DFT results

Compound & Symmetry & Method & Result \\
\hline
tetragonal SnZn4Pt15 & P4/mmm, No. 123 & DFT-r2SCAN & Pt 5d projected DOS at the Fermi level (states/eV per Pt atom) 0.84; Zn 3d projected DOS at the Fermi level (states/eV per Zn atom) 0.019; Sn 5s projected DOS at the Fermi level (states/eV per Sn atom) 0.099; Sn 5p projected DOS at the Fermi level (states/eV per Sn atom) 0.14 \\
orthorhombic RhV11 & Immm, No. 71 & DFT-r2SCAN & V 3d projected DOS at the Fermi level (states/eV per V atom) 1.05; Rh 4d projected DOS at the Fermi level (states/eV per Rh atom) 0.24 \\
hexagonal Ga3Pd2RhMg3 & P-62m, No. 189 & DFT-r2SCAN & Rh 4d projected DOS at the Fermi level (states/eV per Rh atom) 0.69; Pd 4d projected DOS at the Fermi level (states/eV per Pd atom) 0.15; Ga 4s projected DOS at the Fermi level (states/eV per Ga atom) 0.075; Ga 4p projected DOS at the Fermi level (states/eV per Ga atom) 0.45 \\
rhombohedral Be2Rb3F8 & R-3m, No. 166 & DFT-r2SCAN & F 2p projected DOS at the Fermi level (states/eV per F atom) 1.62 \\
Sr2Zn3GaGe4 & P-4m2 & DFT-r2SCAN & Sr 4d projected DOS at the Fermi level (states/eV per Sr atom) 0.11; Zn 3d projected DOS at the Fermi level (states/eV per Zn atom) 0.009; Ga 4s projected DOS at the Fermi level (states/eV per Ga atom) 0.063; Ga 4p projected DOS at the Fermi level (states/eV per Ga atom) 0.071; Ge 4s projected DOS at the Fermi level (states/eV per Ge atom) 0.034; Ge 4p projected DOS at the Fermi level (states/eV per Ge atom) 0.22 \\
tetragonal GaPt2Mg3Li2 & P-4m2, No. 115 & DFT-r2SCAN & Pt 5d projected DOS at the Fermi level (states/eV per Pt atom) 0.21; Ga 4s projected DOS at the Fermi level (states/eV per Ga atom) 0.066; Ga 4p projected DOS at the Fermi level (states/eV per Ga atom) 0.73 \\
rhombohedral U3PaCs2O12 & R-3m, No. 166 & DFT-r2SCAN & Pa 6d projected DOS at the Fermi level (states/eV per Pa atom) 0.004; Pa 5f projected DOS at the Fermi level (states/eV per Pa atom) 0.018; U 6d projected DOS at the Fermi level (states/eV per U atom) 0.002; U 5f projected DOS at the Fermi level (states/eV per U atom) 3.57; O 2p projected DOS at the Fermi level (states/eV per O atom) 0.002 \\
monoclinic FeTa3 & P2_1/m, No. 11 & DFT-r2SCAN & Ta 5d projected DOS at the Fermi level (states/eV per Ta atom) 0.47; Fe 3d projected DOS at the Fermi level (states/eV per Fe atom) 0.64 \\
orthorhombic AlFeY & Imma, No. 74 & DFT-r2SCAN & Y 4d projected DOS at the Fermi level (states/eV per Y atom) 0.52; Fe 3d projected DOS at the Fermi level (states/eV per Fe atom) 0.68; Al 3p projected DOS at the Fermi level (states/eV per Al atom) 0.26 \\
tetragonal PtCo2La5 & I4/mcm, No. 140 & DFT-r2SCAN & La 5d projected DOS at the Fermi level (states/eV per La atom) 0.82; La 4f projected DOS at the Fermi level (states/eV per La atom) 0.094; Co 3d projected DOS at the Fermi level (states/eV per Co atom) 0.40; Pt 5d projected DOS at the Fermi level (states/eV per Pt atom) 0.099 \\
orthorhombic Mn6WV5 & Cmmm, No. 65 & DFT-r2SCAN & V 3d projected DOS at the Fermi level (states/eV per V atom) 0.68; W 5d projected DOS at the Fermi level (states/eV per W atom) 0.79; Mn 3d projected DOS at the Fermi level (states/eV per Mn atom) 0.43 \\
hexagonal PtHoAs & P6_3/mmc, No. 194 & DFT-r2SCAN & Ho 5d projected DOS at the Fermi level (states/eV per Ho atom) 0.32; Pt 5d projected DOS at the Fermi level (states/eV per Pt atom) 0.083; As 4s projected DOS at the Fermi level (states/eV per As atom) 0.010; As 4p projected DOS at the Fermi level (states/eV per As atom) 0.094 \\